First-principles data

When trigonal BaCa2MgSi2O8 in P-3, trigonal is calculated with r2SCAN, the percentage lattice strain Δa/a at 1% volume dilatation is 0.34 and the Δc/c (%) per 1% ΔV/V is 0.32.
We ran r2SCAN on CaZn2P2 in P-3m1 and found that its percentage lattice strain Δa/a at 1% volume dilatation is 0.30 and its Δc/c (%) per 1% ΔV/V is 0.39.
When tetragonal Ba4Ti3O10 in I4/mmm, tetragonal is calculated with r2SCAN, the percentage lattice strain Δa/a at 1% volume dilatation is 0.29 and the Δc/c (%) per 1% ΔV/V is 0.41.
We ran r2SCAN on hexagonal YAuSi in P6_3/mmc, hexagonal (remark: In frozen waves, with the same functional and other k-points, the mode nearest to the one at 6 cm⁻¹ lies at 19i, so that frequency is doubtful) and found that its percentage lattice strain Δa/a at 1% volume dilatation is 0.15 and its Δc/c (%) per 1% ΔV/V is 0.70.
We ran r2SCAN+rVV10 on orthorhombic HgCd2Se2S in Cmc2_1, orthorhombic and found that its percentage lattice strain Δa/a at 1% volume dilatation is 0.35, its percent change in lattice parameter b per 1% change in volume is 0.35 and its Δc/c (%) per 1% ΔV/V is 0.30.
We ran r2SCAN on CdBeS2 in I-42d and found that its percentage lattice strain Δa/a at 1% volume dilatation is 0.26 and its Δc/c (%) per 1% ΔV/V is 0.48.
We ran r2SCAN+U on orthorhombic Mn(BF4)2 (manganese tetrafluoroborate) in Pnma, orthorhombic and found that its percentage lattice strain Δa/a at 1% volume dilatation is 0.38, its percent change in lattice parameter b per 1% change in volume is 0.25 and its Δc/c (%) per 1% ΔV/V is 0.36.